L12 Pt3V, uniaxially strained by -1.5% along [001] / HSE06 hybrid DFT / total magnetic moment per atom: 0.33 μB/atom; vs observed: unstrained Pt3V (Cu3Au type, Pm-3m): saturation moment per atom 0.0253 μB (atomically ordered)
BaCoO2 (barium cobalt oxide) in Cmme, biaxial ε_∥ = +0.75%, (010) plane / HSE06 hybrid DFT / total magnetic moment per atom: 0.00 μB/atom
ZnCoRhO4 in P4122 / r2SCAN meta-GGA / total magnetic moment per atom: 0.00 μB/atom
W2C in Pbcn / r2SCAN meta-GGA / total magnetic moment per atom: 0.00 μB/atom
C5Si2Ti2V in P3m1 / AM05 / total magnetic moment per atom: 0.00 μB/atom
TlFe2I8 (thallium iron iodide) in C2/m / r²SCAN+U+rVV10 / total magnetic moment per atom: 0.00 μB/atom
TiMnAs (titanium manganese arsenide) in P-62m, magnetic ordering: UUD / DFT-LDA / total magnetic moment per atom: 0.06 μB/atom
titanium trichloride in C2/c / r²SCAN+U+rVV10 / total magnetic moment per atom: 0.00 μB/atom
beta-lead(II) oxide in Pbcm / HSE06+D3 / total magnetic moment per atom: 0.00 μB/atom
TcMn2C (technetium manganese carbide) in Pnma / r2SCAN meta-GGA / total magnetic moment per atom: 0.00 μB/atom
infinite-layer LaNiO2 / r²SCAN+U / total magnetic moment per atom: 0.00 μB/atom
CrPa8S17 (chromium protactinium sulfide) in C2/m / r2SCAN meta-GGA / total magnetic moment per atom: 0.46 μB/atom
Li2CuGe (lithium copper germanide) in F-43m / r2SCAN meta-GGA / total magnetic moment per atom: 0.00 μB/atom
ZnVMoO4 (zinc vanadium molybdenum oxide) in C2/c / r²SCAN+U / total magnetic moment per atom: 0.00 μB/atom
C8H12Cl4N4O2V2 in P-1, at 1 GPa / LDA+U / total magnetic moment per atom: 0.06 μB/atom
RbBa2MnCl8 (rubidium barium manganese chloride) in P-1 / r²SCAN+U+rVV10 / total magnetic moment per atom: 0.33 μB/atom
Cu6CrO8 (copper chromium oxide) in Fm-3m / r²SCAN+U / total magnetic moment per atom: 0.00 μB/atom
CdPu2O8 in C2/m / r2SCAN meta-GGA / total magnetic moment per atom: 0.00 μB/atom
pyrochlore Ca2O7Ru2 / r2SCAN meta-GGA / total magnetic moment per atom: 0.00 μB/atom
AsSSeSiZr2 in P-4m2 / DFT-LDA / total magnetic moment per atom: 0.00 μB/atom
Fe3Pd5 intermetallic in Cmmm / r2SCAN meta-GGA / total magnetic moment per atom: 1.44 μB/atom
β-O in R-3m, -1% biaxial strain in the (0001) plane / r2SCAN meta-GGA / total magnetic moment per atom: 1.00 μB/atom
Ba4Nb14O23 (barium niobium oxide) in Cmmm / r2SCAN meta-GGA / total magnetic moment per atom: 0.00 μB/atom
CsV2Br6 (cesium vanadium bromide) in P-31m / r²SCAN+rVV10 (remark: the magnetic order is undecided) / total magnetic moment per atom: 0.56 μB/atom